Calculated properties

Calculations on SbAsS3 in Pnma with HSE06+D3 yield a unit cell volume (Z = 4) of 442.6 Å³.

With DFT (PBEsol), we obtain for Fe6CoPtPd2Ni2 in Cm a volume of the unit cell (24 atoms) of 289.7 Å³.

With MACE-MPA-0 (machine-learned potential), we obtain for Sr2P2O2S3 in C2/m a volume of the conventional unit cell of 365.7 Å³, a number of formula units Z of 2 and a volume per atom of 20.32 Å³.

With PET-OMAD-S (machine-learned potential), we obtain for Ca4GeS5 in I4 a unit cell volume (20 atoms) of 439.5 Å³ and a volume per atom of 21.98 Å³.

Calculations on Ag8In2Sn in C2/m with DFT (r2SCAN) yield a cell volume V (Z = 2) of 411.4 Å³.

With r²SCAN+rVV10, we obtain for RbTl2ScF6 in Fm-3m a volume of the unit cell (40 atoms) of 766.8 Å³.

Calculations on Hg9O6Br2 in P-1 with r²SCAN+D4 yield a cell volume of 332.0 Å³ and a number of formula units Z of 1.

Calculations on SrZr2O5 in Fddd with DFT (r2SCAN) yield a cell volume V of 1782 Å³ and a number of atoms in the cell of 128.

With HSEsol, we obtain for MgCd5 in P-62m a unit cell volume (6 atoms) of 124.9 Å³.

Calculations on As2Si3O9 in P63/m with MACE-MPA-0+D3(BJ) (machine-learned potential) yield a cell volume of 387.0 Å³, a number of atoms in the cell of 28 and a volume per atom of 13.82 Å³.

Calculations on AlP in Pbam with DFT (r2SCAN) yield a volume of the conventional unit cell of 333.4 Å³, a number of formula units Z of 8 and a volume per atom of 20.84 Å³.

With B3PW91, we obtain for ordered K0.25Na1.75O in P3m1 a unit cell volume (12 atoms) of 255.1 Å³.

Calculations on V4Fe4BiSb3 in P-43m with DFT (r2SCAN) yield a unit cell volume of 193.7 Å³, a number of atoms in the cell of 12 and a volume per atom of 16.14 Å³.

With hybrid DFT (HSE06), we obtain for wurtzite InP in P63mc a unit-cell volume (4 atoms) of 102.7 Å³.

Calculations on NbW3 in Cmmm with SevenNet-l3i5 (machine-learned potential) yield a unit cell volume of 133.2 Å³ and a number of atoms in the cell of 8.

Calculations on CsKAgF5 in Pmmm with DFT (PBEsol) yield a unit cell volume of 159.8 Å³, a number of atoms in the cell of 8 and a volume per atom of 19.98 Å³.

With r²SCAN+rVV10, we obtain for Hg2O in P6122 a unit cell volume of 340.7 Å³ and a number of atoms in the cell of 18.

Calculations on MgBeP2O7 in P1 with hybrid DFT (HSE06) yield a volume of the unit cell of 140.0 Å³ and a number of formula units Z of 1.

Calculations on KRhSeS in P3m1 with DFT (PBE) yield a cell volume V of 88.60 Å³ and a number of atoms in the cell of 4.

With r²SCAN+D4, we obtain for Si2S in Cmcm a unit cell volume of 255.4 Å³ and a number of atoms in the cell of 12.

Calculations on Te2O2SeS in Pm with MACE-MPA-0+D3(BJ) (machine-learned potential) yield a cell volume of 123.1 Å³ and a number of formula units Z of 1.

With HISS, we obtain for Ni2In in Fd-3m a unit cell volume (24 atoms) of 320.8 Å³ and a volume per atom of 13.37 Å³.

With DFT (PBEsol), we obtain for TiSnO4 in I41md a volume of the unit cell (24 atoms) of 270.7 Å³.

With PBE+D3(BJ), we obtain for B4N3P in Pmm2 a unit cell volume of 83.50 Å³ and a number of atoms in the cell of 8.